Calculated properties

| formula | space group | method | remark | result |
|---|---|---|---|---|
| nickel arsenide/SiGe (110) | - | r²SCAN with HSE06 band edges | this method failed its lab check | Schottky barrier Φ_n 0.73 eV; Schottky barrier Φ_p 0.31 eV |
| amorphous Si65H35 (1.953 g/cc) | - | r²SCAN+rVV10 | a learned potential made the glass; the alloy has partly unmixed; this method failed its lab check; its conductivities tend to be low | thermal conductivity at 100 K from Allen-Feldman theory 0.311 W/m-K; thermal conductivity at 150 K from Allen-Feldman theory 0.394 W/m-K; thermal conductivity at 200 K from Allen-Feldman theory 0.445 W/m-K; thermal conductivity at 250 K from Allen-Feldman theory 0.478 W/m-K; thermal conductivity at 400 K from Allen-Feldman theory 0.524 W/m-K; thermal conductivity at 500 K from Allen-Feldman theory 0.537 W/m-K |
| Ba2CdZnAs2F2 | #115 | DFT-HSE06 | - | calculated VBM–CBM gap 1.28 eV |
| Sr2LaTaO6 | #12 | DFT-r2SCAN | - | E_above_hull 22 meV atom⁻¹; atomization energy per atom 6.61 eV per atom; density 6.46 g/cm^3; E_form (SOC) -3.355 eV per atom |